formula & space group & method & magnon energy bandwidth [meV] \\
\hline
Mo$_{2}$Fe & I4/mcm, #140 & r²SCAN & 273 \\
Ag$_{2}$NiMn$_{2}$S$_{6}$ & C2/m, #12 & r²SCAN & 145 \\
YMnCuSi$_{2}$ & I-4m2, #119 & r²SCAN & 160 \\
Zr$_{3}$Fe$_{2}$Zn$_{3}$ & P-62m, #189 & r²SCAN & 594 \\